Calculated properties

| formula | symmetry | functional | result |
|---|---|---|---|
| Sn₃Si₃N₈ | R3, No. 146 | r²SCAN | cell volume (hexagonal axes) 511.1 Å³; number of atoms in the cell 42 |
| InGaAs₂ | P3m1, No. 156 | MACE-MPA-0 (machine-learned potential) | cell volume 322.4 Å³; number of formula units Z 3; volume per atom 26.86 Å³ |